DFT results

Formula, Symmetry, System, Method, Result
Heusler LiNi2Sn, -, with the lattice vectors of MgNi2Sn, GGA-PBEsol, electronic DOS in a window of about ±0.2 eV centered on the Fermi energy 0.684 states/eV per atom; mean Fermi speed 4.870 10⁵ m/s; largest single-site spin moment (m_max) 0.000 μB
β-H2CdO2, -, -2.4% (0001) biaxial strain, PBEsol on HSE06 bands + SOC, spherically averaged electron mobility μ_n (300 K) 116.8 cm2/V·s; mean μ_e in the strained plane at room temperature 129.0 cm2/V·s; electron mobility μ_e normal to the strain plane at room temperature 92.48 cm2/V·s
Ga3P2As, P3m1, on the lattice of In3P2As, r2SCAN+rVV10, second-order elastic constant C44 33.40 GPa; ν_VRH -0.035; aggregate compressional wave velocity V_P 4.360 km/s; polycrystalline shear wave velocity 3.135 km/s; Debye temperature from elastic constants 339.2 K
Ba5Mg30P7, P4/mmm, -, r²SCAN, "hyperbolic window width ΔE 0.00 eV; CIE 1976 a,b chroma 12; lightness L* 88; red–green coordinate a* -1; b* (yellowness/blueness) 12; minimum ħω_p over polarizations 0.26 eV"
Tl2TeI6, P21/c, -, r2SCAN+rVV10, formation energy from the elements -0.43 eV/atom
orthorhombic RaBeO2 (radium beryllium oxide), Cmce, -, r²SCAN, formation energy from the elements -2.80 eV/atom
monoclinic intermetallic In2Al5(100) surface, C2/m, d_slab = 8.9 Å, RPBE, E_surf 0.71 J/m²
orthorhombic NaB4CN3, Cmcm, -, r²SCAN, cell volume per atom 11.6 Å³/atom
Rb2FeCl4, I4/mmm, -, r2SCAN+U, density ρ 3.02 g/cm^3; decomposition energy ΔE_d (compound minus competing phases) -11 meV atom⁻¹
trigonal Cs2PdC2 (cesium palladium carbide), P-3m1, -, PET-OMAD-S (machine-learned potential), second-order elastic constant C44 3.03 GPa; ν_VRH 0.337
hexagonal Mo2CGe, P-6m2, -, GGA-PBEsol, calculated bandgap energy 0.00 eV
MgZnSe2, P3m1, "neutral Mg interstitial, 36-atom cell", GGA-PBE, largest single-site spin moment (m_max) 0.000 μB
tetragonal Ca3BN3, P4/mmm, -1.2% (001) biaxial strain, GGA-PBEsol, second-order elastic constant C33 153.4 GPa; second-order elastic constant C44 8.59 GPa; E(ε) − E(0) 2.475 meV atom⁻¹; half-trace of the in-plane stress tensor (compression negative) -2.329 GPa; ν_VRH 0.354
orthorhombic WMo3Te8 (tungsten molybdenum telluride), Imm2, "point defect Va_Te (q = 0) (site 3 of 4), 24-site supercell", HSE06@PBE, calculated largest spacing between adjacent energy levels near the Fermi level 0.574 eV; calculated energy gap between occupied and unoccupied states 0.574 eV
rhombohedral CsPt2O3 (cesium platinum oxide), R-3m, -, r2SCAN+rVV10, net magnetic moment μ 0.00 μB per atom
KSnGeH, P3m1, -, G0W0 with spin-orbit coupling, calculated bandgap energy 1.06 eV
HfZr2SnO8, P-4m2, -, GGA-PBEsol, average electron effective mass 0.45 m₀
tetragonal U2RhC2 (uranium rhodium carbide), I4/mmm, -, r²SCAN, formation energy from the elements -0.43 eV/atom
BiSc3O4Cl4, Cmm2, -, r2SCAN+rVV10, formation energy from the elements -2.79 eV/atom
cubic Cs2CuScCl6 (cesium copper scandium chloride), Fm-3m, -, HSE, calculated min. direct gap 4.01 eV; density ρ 3.60 g/cm^3; decomposition energy ΔE_d (compound minus competing phases) 40 meV atom⁻¹
rhombohedral CdPoO3, R-3, -, r2SCAN+rVV10, bulk elastic modulus 88 GPa
Co2PdNiAs2, P-62m, -, GGA-PBE, density ρ 9.117 g/cm^3; mean NN distance 2.390 Å; unit-cell parameter a 6.487 Å; lattice constant c 6.489 Å; average of the 4 shortest interatomic distances from the Pd site 2.455 Å
tetragonal MgCdTe2 (magnesium cadmium telluride), I-42d, -, r²SCAN, shear modulus 14 GPa; Young's modulus of elasticity 37 GPa
hexagonal WMoN2 (tungsten molybdenum nitride), P-6m2, -, r²SCAN, cell volume per atom 10.1 Å³/atom
hexagonal ZrTaNb2N4 (zirconium tantalum niobium nitride), P-6m2, -, PET-OMAD-S (machine-learned potential), Hill-averaged shear modulus G_H 156.3 GPa; E_Hill 395.6 GPa; second-order elastic constant C11 483.9 GPa; second-order elastic constant C12 179.8 GPa; second-order elastic constant C13 177.9 GPa; second-order elastic constant C33 490.6 GPa
cubic intermetallic Li2AgIn(110) surface, F-43m, d_slab = 11.5 Å, SevenNet-l3i5 (machine-learned potential), E_surf 0.51 J/m²
trigonal Ca(OH)I, P3m1, -, r2SCAN+rVV10, calculated bandgap energy 3.89 eV
rock salt magnesium selenide, -, -, PET-OMat-S+D3(BJ) (machine-learned potential), Hill-averaged shear modulus G_H 46.50 GPa; E_Hill 112.8 GPa; second-order elastic constant C11 134.7 GPa; second-order elastic constant C12 30.91 GPa; second-order elastic constant C44 43.20 GPa; ν_VRH 0.213
orthorhombic intermetallic MoBe, Cmcm, -, r²SCAN, formation energy from the elements -0.23 eV/atom
NdMo2SiC, Cmcm, -, GGA-PBE, bulk elastic modulus 166 GPa
monoclinic tantalum diarsenide (TaAs2), C2/m, -, GGA-PBEsol, Hill-averaged shear modulus G_H 104.0 GPa; E_Hill 252.6 GPa; ν_VRH 0.214; aggregate compressional wave velocity V_P 5.254 km/s; polycrystalline shear wave velocity 3.170 km/s; Debye temperature from elastic constants 400.5 K
Au5Sn, R32, "+2.4% uniaxial strain along [0001], other dimensions held", GGA-PBEsol, mean NN distance 2.902 Å; distance from tin to the closest atom in its first coordination shell 2.927 Å; distance from tin to the furthest atom in its first coordination sphere 3.000 Å